{"formula": "cubic CsK2Sb (cesium potassium antimonide)", "sg": "Fm-3m", "xc": "r2SCAN+rVV10", "nearest neighbours (Cs–K) [Å]": 3.70, "nearest neighbours (K–Sb) [Å]": 3.70}
{"formula": "triclinic C24H20N2O12", "sg": "P-1", "xc": "r2SCAN+rVV10 shifted to the HSE06 gap", "refractive index at long wavelengths": 1.77, "electronic permittivity": 3.14, "refractive index at 589 nm": 1.82, "birefringence at long wavelengths": 0.345, "birefringence at 589 nm": 0.393, "Abbe number": 20}